Lu3NbO7 in C222_1 | HSE06 with spin-orbit coupling where it matters, at 300 K | n-type DOS effective mass md* at the HSE06 level: 1.81 m_0